Formula  Functional  γ_int [J/m2]
zirconium–β-Ga2O3 (001) interface  r²SCAN  -4.98
ScNi on 6H-SiC(000-1)  r²SCAN  1.10
Sc3RuC4–gallium nitride (000-1) interface  r²SCAN  0.22
AuZn–germanium (100) interface  r²SCAN  0.77
tungsten monoboride–Ga2AsP (001) interface  r²SCAN  1.89
AuSn–SiGe (110) interface  r²SCAN  0.66
Sc3CoC4–gallium nitride (000-1) interface  r²SCAN  -0.11
diyttrium carbide–gallium nitride (10-10) interface  r²SCAN  -1.07
LaPb3–silicon (111) interface  r²SCAN  0.47
ZrSi2 on AlGaN2(0001)  r²SCAN  0.95
scandium monosilicide–zinc selenide (001) interface  r²SCAN  -0.48
YRh–3C-SiC (100) interface  r²SCAN  1.55